Simulation summary

| formula | symmetry | system | method | remark | result |
|---|---|---|---|---|---|
| RbLiGd<sub>2</sub>S<sub>4</sub> | Cmcm | - | r²SCAN shifted to the HSE06 gap | - | photon energy at which the direct absorption coefficient reaches 1 μm⁻¹ 3.22 eV; calculated absorption onset energy minus bandgap 0.40 eV; photon energy at which the direct absorption coefficient reaches 10 μm⁻¹ 3.71 eV; coefficient of direct absorption for 589 nm light 0.00 per μm; theoretical maximum power conversion efficiency of a 0.5 μm thick solar cell from direct absorption 2.7 % |
| BaHfV<sub>2</sub>O<sub>8</sub> | P-3m1 | +1% biaxial strain in the (10-10) plane | r2SCAN | - | lowest optical-branch frequency at the BZ center (negative for an imaginary mode) 21.51 cm⁻¹; direction-averaged optical dielectric constant 3.593; directionally averaged long-wavelength refractive index 1.896 |
| CaZn<sub>2</sub>AlSi | Imm2 | - | r2SCAN | - | interband ε<sub>2</sub> averaged over 800–2500 nm 15 |
| Sr3Zn2P4 | C2/m | electrons | r²SCAN with spin–orbit coupling | The undoped crystal's own electrons and holes change the coefficient by 10 μV/K or more up to 10²⁰ per cm³ at 300 K, up to 10²⁰ at 600 K and up to 10²⁰ at 900 K, and the second set's often at heavier doping and lower temperature too. Those values hang on the overlap, and on giving electrons and holes the same relaxation time. r2SCAN can close a real gap. HSE06 gives these bands a gap of 0.26 eV | S (300 K, doping 1e+18 cm⁻³) -6 μV K⁻¹; S (300 K, doping 1e+19 cm⁻³) -12 μV K⁻¹; S (300 K, doping 1e+20 cm⁻³) -54 μV K⁻¹; S (300 K, doping 1e+21 cm⁻³) -15 μV K⁻¹ |
| La2RhPd | C2/m | - | r2SCAN | - | plasma frequency 4.10 eV; v<sub>F</sub>,rms 5.12 ×10⁵ m/s; λ × ρ<sub>0</sub> 15.8 ×10⁻¹⁶ Ω m²; minimum plasma frequency 3.69 eV; largest intraband plasma frequency 4.52 eV; figure of merit ρλ along the optimal transport axis 13.1 ×10⁻¹⁶ Ω m² |
| VCuZn | Cmme | - | r2SCAN | - | C44 38.5 GPa; C55 85.4 GPa; C66 49.5 GPa |
| Cd<sub>5</sub>Hg<sub>2</sub>S<sub>6</sub>Se | Imm2 | +1% uniaxial strain along [100] | PET-OMat-S (machine-learned potential) | - | lowest optical-branch frequency at the BZ center (negative for an imaginary mode) 23.84 cm⁻¹ |
| Cs3InO3 | C2/m | - | r²SCAN+rVV10 | - | occupation n_5p per Cs atom 5.9; centroid of the occupied Cs 5p PDOS (E<sub>VBM</sub> = 0) -7.72 eV; occupation n_5s per In atom 0.7; centroid of the occupied In 5s PDOS (E<sub>VBM</sub> = 0) -4.25 eV; occupation n_5p per In atom 0.9; centroid of the occupied In 5p PDOS (E<sub>VBM</sub> = 0) -1.95 eV |
| Sr<sub>6</sub>Bi<sub>2</sub>AsP | P2<sub>1</sub>/c | - | r²SCAN+rVV10 | - | electron effective mass m* 0.16 m0 |
| TiCu<sub>4</sub>In | F-43m | - | r2SCAN | - | magnitude of the Cu quadrupole coupling constant 29.7 MHz; highest-frequency Cu NQR line 14.8 MHz; In-site V<sub>zz</sub> -0.45 ×10²¹ V/m²; asymmetry parameter η of the In EFG tensor 0.27; magnitude of the In quadrupole coupling constant 8.32 MHz; highest-frequency In NQR line 1.38 MHz |
| Hf<sub>2</sub>TiSe<sub>6</sub> | R-3 | on the lattice of Hf2ZrSe6 | r²SCAN+D3(BJ) | - | calculated E<sub>g</sub>^dir 0.883 eV |
| Sc3Pd2Hg | P4/mmm | - | PBEsol | - | E<sub>form</sub> -0.8 eV/atom |
| Ba<sub>3</sub>Y | P-6m2 | - | r2SCAN | doubtful | phonon-limited basal-plane resistivity at 300 K 216.4 uOhm cm; c-axis ρ<sub>e</sub>-ph at 300 K 504.6 uOhm cm; electron-phonon coupling constant λ 0.998; mean free path of electrons at 300 K 1.657 nm |
| Tl<sub>3</sub>Y<sub>2</sub>AcTe<sub>6</sub> | C2/m | - | r²SCAN+rVV10 | - | occupation n_6s per Tl atom 1.9; centroid of the occupied Tl 6s PDOS (E<sub>VBM</sub> = 0) -5.20 eV; occupation n_6p per Tl atom 1.0; occupation n_4d per Y atom 1.8; occupation n_6d per Ac atom 1.9; occupation n_5f per Ac atom 0.4 |
| HfSe<sub>2</sub>IBr | P-1 | - | r²SCAN+rVV10 | - | Hf-site V<sub>zz</sub> -4.62 ×10²¹ V/m²; asymmetry parameter η of the Hf EFG tensor 0.46; magnitude of the Hf quadrupole coupling constant 377 MHz; highest-frequency Hf NQR line 79.0 MHz; I-site V<sub>zz</sub> -30.0 ×10²¹ V/m²; asymmetry parameter η of the I EFG tensor 0.65 |
| ScNb0.25Ta0.75O4 | P2/c | random alloy | HSE06 | - | E<sub>c</sub>(k ≈ (0.49, 0.31, 0.03)) − E<sub>VBM</sub> 5.74 eV |
| Na<sub>2</sub>USiO<sub>6</sub> | P4<sub>2</sub>/m | - | r2SCAN | - | occupation n_6d per U atom 1.7; centroid of the occupied U 6d PDOS (E<sub>VBM</sub> = 0) -3.39 eV; occupation n_5f per U atom 2.5; centroid of the occupied U 5f PDOS (E<sub>VBM</sub> = 0) -1.82 eV; occupation n_3p per Si atom 0.9; centroid of the occupied Si 3p PDOS (E<sub>VBM</sub> = 0) -3.61 eV |
| C<sub>10</sub>H<sub>16</sub>Br<sub>3</sub>HgN | P-1 | - | r²SCAN+rVV10 | - | average N Bader charge -1.03 e; average H Bader charge 0.07 e; average Hg Bader charge 0.68 e; average C Bader charge 0.06 e; average Br Bader charge -0.49 e |
| ordered InSb<sub>0.2</sub>As<sub>0.8</sub> | I4/mmm | at 0.5 GPa | HSE06 | - | density of electronic states g(E) within roughly 0.2 eV on either side of the Fermi level 0.446 states/eV per atom |
| C<sub>16</sub>H<sub>14</sub>K<sub>2</sub>N<sub>6</sub>O<sub>5</sub> | C2 | - | r²SCAN+rVV10 | - | max. phonon frequency 3460 cm⁻¹; frequency of the highest longitudinal optical (LO) mode at the Γ point 3460 cm⁻¹; phonon band centre 1029 cm⁻¹; Debye temperature from the mean lattice vibrational frequency 1974 K; largest gap in the vibrational density of states (VDOS) 1354 cm⁻¹; phonon zero-point energy E<sub>ZP</sub> 191.4 meV atom⁻¹ |
| KTlBeBr4 | P21/m | - | r²SCAN+rVV10 shifted to the HSE06 gap | - | photon energy at which the direct absorption coefficient reaches 1 μm⁻¹ 5.29 eV; calculated absorption onset energy minus bandgap 0.13 eV; photon energy at which the direct absorption coefficient reaches 10 μm⁻¹ 5.35 eV; coefficient of direct absorption for 589 nm light 0.00 per μm; theoretical maximum power conversion efficiency of a 0.5 μm thick solar cell from direct absorption 0.0 % |
| HfTi<sub>2</sub>Ni<sub>2</sub>Pd<sub>2</sub>As<sub>4</sub> | Pm | - | r2SCAN | - | Hf-site V<sub>zz</sub> 10.9 ×10²¹ V/m²; asymmetry parameter η of the Hf EFG tensor 0.62; magnitude of the Hf quadrupole coupling constant 890 MHz; highest-frequency Hf NQR line 183 MHz |
| Nb<sub>4</sub>FeBi<sub>2</sub> | I4/mcm | - | r²SCAN with spin–orbit coupling | - | iron orbital moment m<sub>orb</sub> for S ∥ c 0.054 μB |
| ordered Mg<sub>0.75</sub>Zn<sub>0.25</sub>O | Cm | - | r2SCAN | - | shear modulus G 47.8 GPa; elastic modulus 128 GPa; Poisson's ratio 0.34; density ρ 3.56 g/cm³; incompressibility K 128 GPa; universal anisotropy index A^U 0.16 |
| ScPtCu<sub>2</sub> | I4/mmm | - | r2SCAN | - | shear modulus G 52 GPa; elastic modulus 139 GPa |
| BaMn(PO<sub>4</sub>)<sub>2</sub> | P-3 | at 300 K | r²SCAN+U | - | intragrain lattice thermal conductivity along a for a grain size of 100 nm 4.2 W/m-K; κ<sub>L</sub> along b in a single 100 nm grain 4.2 W/m-K; grain-interior phonon thermal conductivity parallel to c at 100 nm grain size 1.5 W/m-K |
| Sn<sub>2</sub>WO<sub>5</sub> | P2<sub>1</sub>/c | - | r²SCAN+rVV10 | - | occupation n_5s per Sn atom 1.6; centroid of the occupied Sn 5s PDOS (E<sub>VBM</sub> = 0) -3.75 eV; occupation n_5p per Sn atom 1.1; centroid of the occupied Sn 5p PDOS (E<sub>VBM</sub> = 0) -3.05 eV; occupation n_5d per W atom 3.1; centroid of the occupied W 5d PDOS (E<sub>VBM</sub> = 0) -5.16 eV |
| Mg14BiSb | P-6m2 | - | r2SCAN | - | partial DOS of Bi 6s states at E<sub>F</sub> per eV and Bi atom 0.013; partial DOS of Bi 6p states at E<sub>F</sub> per eV and Bi atom 0.27; partial DOS of Sb 5s states at E<sub>F</sub> per eV and Sb atom 0.013; partial DOS of Sb 5p states at E<sub>F</sub> per eV and Sb atom 0.22 |
| Ag2Ga2S3Te | P3m1 | - | r²SCAN+D3(BJ) | - | density ρ 5.099 g/cm³; ⟨d<sub>NN</sub>⟩ 2.479 Å; length of lattice vector a 4.149 Å; unit-cell parameter c 12.65 Å; mean distance between the silver site and the 4 closest atoms 2.429 Å |
| Ba<sub>2</sub>SrBi<sub>2</sub> | Cmc2<sub>1</sub> | holes | r²SCAN with spin–orbit coupling | The undoped crystal's own electrons and holes change the coefficient by 10 μV/K or more up to 10¹⁹ per cm³ at 900 K, and the second set's often at heavier doping and lower temperature too. Those values hang on the gap, and on giving electrons and holes the same relaxation time. r2SCAN usually makes a gap too narrow. HSE06 gives these bands a gap of 0.88 eV | max. power factor/τ (T = 300 K) 4.4 ×10¹⁰ W/(m K² s); max. power factor/τ (T = 600 K) 7.5 ×10¹⁰ W/(m K² s); max. power factor/τ (T = 900 K) 10 ×10¹⁰ W/(m K² s) |
| K2NiF4-type dicalcium silicate | - | (001) facet, terminated by O over Ca | r2SCAN | - | surface relaxation Δz of the outer O atoms (relative to the slab center, outward positive) 0.00 Å |
| MnCo<sub>5</sub>Sb | P4/mmm | - | PBEsol+DMFT | - | maximum long-time d-shell magnetic moment in the paramagnetic phase 0.981 μB; maximum instantaneous local moment of a d shell 2.271 μB; quasiparticle mass enhancement 1.765 |